First-principles data

Within r2SCAN, monoclinic Cu<sub>3</sub>Sn(PO<sub>4</sub>)<sub>4</sub> (Pm) is found to have an average Cu Bader charge of 1.39 e, an average Sn Bader charge of 2.70 e, an average P Bader charge of 3.87 e and an average O Bader charge of -1.40 e.
Within an optimally tuned hybrid (PBE-based), tetragonal Ca<sub>3</sub>BN<sub>3</sub> (P4/mmm) is found to have an offset of the lowest direct gap above the band gap, calculated with the optimally tuned hybrid of 0.01 eV, a short-range HFX fraction α<sub>SR</sub> (tuned) of 18.6 % and a spread Ω of the Wannier function used in the optimal tuning of 1.90 Å².